{"formula": "monoclinic SiTeS", "sg": "P21/c", "xc": "r²SCAN+rVV10", "electrons' least distance to the next band, among the states near their edge [eV]": 0.00, "electron mass in the lightest direction [mₑ]": 0.42, "electron mass in the heaviest direction [mₑ]": 3.04, "distance from the electrons' edge to the other spin's [eV]": 0.00, "electrons' distance to the next band at their edge [eV]": 0.04, "holes' least distance to the next band, among the states near their edge [eV]": 0.00}